When Ni$_{5}$Pt$_{2}$Co (space group I4/mmm, tetragonal) is calculated with DFT-PBEsol, the unit cell volume (Z = 2) is 187.3 Å³.
When GaAu$_{2}$MgLa (space group I-4m2, tetragonal) is calculated with DFT-r2SCAN, the unit cell volume is 219.3 Å³ and the number of formula units Z is 2.
We ran DFT-PBEsol on B1 hafnium monocarbide and found that its unit cell volume is 97.94 Å³ and its number of atoms in the cell is 8.
When Sn$_{2}$ZrSe$_{4}$ (space group Pbam, orthorhombic) is calculated with r2SCAN+rVV10, the unit cell volume (14 atoms) is 399.0 Å³ and the volume per atom is 28.50 Å³.
When Fe$_{4}$F$_{13}$ (space group C2/m, monoclinic) is calculated with r2SCAN+U, the unit cell volume (Z = 2) is 435.9 Å³ and the volume per atom is 12.82 Å³.
When Cd$_{7}$HgS$_{6}$Se$_{2}$ (space group P3m1, trigonal) is calculated with SCAN, the unit cell volume is 416.3 Å³ and the number of formula units Z is 1.
We ran PBE+U on Sn$_{3}$NiO$_{2}$F$_{10}$ (space group C2/m, monoclinic) and found that its unit cell volume (32 atoms) is 435.2 Å³.
When C$_{4}$H$_{7}$CdN$_{3}$O$_{6}$S (space group P-1, triclinic) is calculated with r2SCAN+rVV10, the unit cell volume (44 atoms) is 454.1 Å³.
When Al$_{2}$MnCr$_{3}$ (space group P4mm, tetragonal) is calculated with DFT-r2SCAN, the unit cell volume is 81.96 Å³ and the number of atoms in the cell is 6.
When Sr4Bi3PaO12 (space group P-1) is calculated with DFT-r2SCAN, the unit cell volume (Z = 2) is 633.2 Å³.
When lead(II) selenide (PbSe) (space group I4/mmm, tetragonal) is calculated with rev-vdW-DF2, the unit cell volume is 117.3 Å³ and the number of atoms in the cell is 4.
We ran r2SCANh on K2AgAuS2 (space group C2/m) and found that its unit cell volume (Z = 2) is 322.6 Å³.
When Bi$_{2}$FeBa$_{7}$O$_{2}$ (space group I4/mmm, tetragonal) is calculated with DFT-PBEsol, the unit cell volume is 796.0 Å³, the number of formula units Z is 2 and the volume per atom is 33.17 Å³.
When InAu$_{2}$Ti$_{3}$ (space group P4/mmm, tetragonal) is calculated with DFT-r2SCAN, the unit cell volume is 106.1 Å³ and the number of atoms in the cell is 6.
We ran DFT-r2SCAN on ScBiLaKO$_{6}$ (space group F-43m, cubic) and found that its unit cell volume (Z = 4) is 555.6 Å³.
When Ga$_{2}$Co$_{2}$Pa (space group I4/mmm, tetragonal) is calculated with DFT-r2SCAN, the unit cell volume is 159.8 Å³ and the number of formula units Z is 2.
We ran DFT-PBE on WMoCo2Al4 (space group Pmm2) (remark: not the ground state) and found that its unit cell volume (8 atoms) is 111.5 Å³.
When Ti3NbNi12 (space group P4/mmm) is calculated with DFT-r2SCAN, the unit cell volume (16 atoms) is 185.4 Å³.
We ran r2SCAN+rVV10 on C$_{12}$H$_{15}$ClN$_{2}$OS (space group P-1, triclinic) and found that its unit cell volume is 633.0 Å³ and its number of formula units Z is 2.
When InAlSc$_{2}$ (space group Fm-3m, cubic) is calculated with r2SCAN+SOC, the unit cell volume is 333.0 Å³, the number of formula units Z is 4 and the volume per atom is 20.81 Å³.
We ran PBE+D3(BJ) on WNbS$_{2}$Se$_{2}$ (space group P3m1, trigonal) and found that its unit cell volume (6 atoms) is 115.2 Å³ and its volume per atom is 19.20 Å³.
When ordered Mg$_{0.2}$Hg$_{0.4}$Zn$_{0.4}$Se (space group I-4m2, tetragonal) is calculated with DFT-PBEsol, the unit cell volume (20 atoms) is 511.0 Å³ and the volume per atom is 25.55 Å³.
We ran PET-MAD-S 1.6 (machine-learned potential) on La$_{2}$Sb (space group I4/mmm, tetragonal) and found that its unit cell volume (Z = 4) is 393.9 Å³.
We ran DFT-PBEsol on TiZr$_{3}$Sb$_{4}$ (space group P3m1, trigonal) and found that its unit cell volume is 186.6 Å³ and its number of formula units Z is 1.
We ran DFT-r2SCAN on A15 SnZr$_{3}$ and found that its unit cell volume (8 atoms) is 179.1 Å³.
We ran DFT-PBE on FeHfH$_{8}$ (space group I-4m2, tetragonal) and found that its unit cell volume (Z = 2) is 127.4 Å³.
When Li2RhGa (space group F-43m) is calculated with PET-OMAD-S (machine-learned potential), the unit cell volume (16 atoms) is 206.5 Å³.
We ran WC on MoRe$_{2}$Ti (space group Fm-3m, cubic) and found that its unit cell volume (Z = 4) is 239.3 Å³ and its volume per atom is 14.96 Å³.
We ran r2SCAN+rVV10 on NbMo2 (space group P-3m1) and found that its unit cell volume is 49.10 Å³ and its number of atoms in the cell is 3.
We ran DFT-PBEsol on ordered Sr$_{0.5}$Ca$_{0.5}$Mg$_{2}$Sb$_{2}$ (space group C2/m, monoclinic) and found that its unit cell volume (20 atoms) is 576.2 Å³.
We ran DFT-PBEsol on Cd2Zn2Hg2S5Te (space group P1) and found that its unit cell volume (12 atoms) is 292.2 Å³.
When ThCeO$_{4}$ (space group Cmmm, orthorhombic) is calculated with DFT-HSE06, the unit cell volume is 195.7 Å³ and the number of atoms in the cell is 12.